Computed values

## trigonal As₂Se₃ (#164)
rev-vdW-DF2 results
unit-cell volume: 118.8 Å³
number of formula units Z: 1
volume per atom: 23.75 Å³

## rock salt LaN (#225)
DFT-PBE results
unit-cell volume: 149.5 Å³
number of atoms in the cell: 8

## C11H15N3O3 (P-1)
r2SCAN+rVV10 results
unit-cell volume: 561.9 Å³
number of atoms in the cell: 64

## tetragonal PbRbCsCl₄ (#107)
r2SCAN+rVV10 results
unit-cell volume: 524.2 Å³
number of formula units Z: 2
volume per atom: 37.44 Å³

## orthorhombic NiGe₂ (#63)
DFT-r2SCAN results
unit-cell volume: 213.1 Å³
number of atoms in the cell: 12

## CuNpCl6 (C2/m)
r2SCAN+rVV10 results
unit-cell volume (Z = 2): 409.4 Å³

## VO (P4/nmm)
MACE-MPA-0 (machine-learned potential) results
remark: doubtful: it relaxed to a cell whose proportions differ from the given one's by over 8%
unit-cell volume: 44.15 Å³
number of atoms in the cell: 4
volume per atom: 11.04 Å³

## hexagonal ZnSe (#194)
DFT (LDA) results
unit-cell volume: 71.26 Å³
number of atoms in the cell: 4

## BaTh2P2Se2 (I-4)
r2SCAN+rVV10 results
unit-cell volume (28 atoms): 729.4 Å³

## tetragonal Al₂MgGeN₄ (#121)
N12 results
unit-cell volume (16 atoms): 171.8 Å³
volume per atom: 10.74 Å³

## monoclinic GaGe (#8)
DFT-HSE06 results
unit-cell volume: 169.8 Å³
number of formula units Z: 4

## monoclinic In₂MgSr₃ (#10)
DFT-r2SCAN results
unit-cell volume (6 atoms): 205.8 Å³

## monoclinic NbGaO₄ (#12)
DFT-PBEsol results
unit-cell volume (Z = 4): 298.9 Å³
volume per atom: 12.46 Å³

## GaAlO3 (R3)
SevenNet-l3i5 (machine-learned potential) results
unit-cell volume (hexagonal axes, 30 atoms): 296.7 Å³
volume per atom: 9.889 Å³

## Mn2Ni3Pt3 (R-3m)
DFT-PBE results
unit-cell volume (hexagonal axes, Z = 3): 323.3 Å³

## monoclinic In₄Eu (#12)
MACE-MPA-0 (machine-learned potential) results
unit-cell volume (Z = 4): 560.8 Å³

## monoclinic NiGe₁₄Si₁₇ (#6)
DFT-r2SCAN results
unit-cell volume (Z = 1): 670.1 Å³

## Ga2PAs (P3m1)
HISS results
unit-cell volume: 254.2 Å³
number of atoms in the cell: 12

## rhombohedral Cr₃Mg₁₀S₁₃ (#146)
DFT-r2SCAN results
unit-cell volume (hexagonal axes, 78 atoms): 1346 Å³

## hexagonal Sn₂Mn₃Ge (#191)
DFT-r2SCAN results
unit-cell volume (Z = 1): 108.1 Å³

## monoclinic CdPbO₂ (#15)
DFT-r2SCAN results
unit-cell volume (16 atoms): 272.6 Å³

## hexagonal Zr₂Nb₃Sc (#189)
DFT-r2SCAN results
unit-cell volume (6 atoms): 124.0 Å³
volume per atom: 20.66 Å³

## orthorhombic Pt₂LuLa (#38)
PET-MAD-S 1.6 (machine-learned potential) results
unit-cell volume: 182.5 Å³
number of formula units Z: 2

## Nb2Ru3Si2 (R3m)
DFT-r2SCAN results
unit-cell volume (hexagonal axes, Z = 3): 321.9 Å³